Computed values

crystal  space group  functional  result
TaNb2WC2  P3m1  MACE-MPA-0 (machine-learned potential)  unit cell volume (Z = 2) 163.1 Å³; volume per atom 13.59 Å³
Na3Ge3TaSi2O14  P1  r²SCAN  unit cell volume 282.9 Å³; number of formula units Z 1
HfZr2TiO8  Pmm2  SevenNet-0 (machine-learned potential)  unit cell volume 134.3 Å³; number of formula units Z 1
W2RuCo3  R-3m  r²SCAN  unit cell volume (hexagonal axes) 231.9 Å³; number of formula units Z 3; volume per atom 12.89 Å³
HgZn5Se3Te3  P3m1  r2SCAN+rVV10  unit cell volume 314.5 Å³; number of formula units Z 1
LiTaO2  P63/mmc  r2SCAN+rVV10  unit cell volume 75.04 Å³; number of formula units Z 2
LiCdSBr  P3m1  r²SCAN  unit cell volume 102.1 Å³; number of formula units Z 1; volume per atom 25.51 Å³
Ba3Mn2S6  I4/mmm  optPBE-vdW  unit cell volume (Z = 2) 563.2 Å³; volume per atom 25.60 Å³